First-principles data

VIr3 (space group Pm-3m, cubic)
functional: PET-OMat-S (machine-learned potential)
volume of the conventional unit cell (Z = 1): 56.42 Å³

Ta3W2Mo (space group P3m1, trigonal)
functional: EAM (force field)
unit cell volume (6 atoms): 100.7 Å³

AlBN2 (space group R3m)
functional: PET-OMAD-S (machine-learned potential)
volume of the unit cell (hexagonal axes, 12 atoms): 98.45 Å³

CrN2 (space group P-6m2, hexagonal)
functional: DFT-HSE06
unit-cell volume: 22.76 Å³
number of atoms in the cell: 3

C2H6IP (space group Pbca, orthorhombic)
functional: rVV10
volume of the conventional unit cell (80 atoms): 1064 Å³

PtAg3 (space group Pm-3m)
functional: EAM (force field)
volume of the conventional unit cell: 63.72 Å³
number of formula units Z: 1
volume per atom: 15.93 Å³

Co3AgPd2Sb6 (space group R-3)
functional: DFT-r2SCAN
conventional cell volume (hexagonal axes): 680.8 Å³
number of formula units Z: 3

ZrS (space group P4/nmm, tetragonal)
functional: DFT-PBEsol
unit cell volume (Z = 2): 69.16 Å³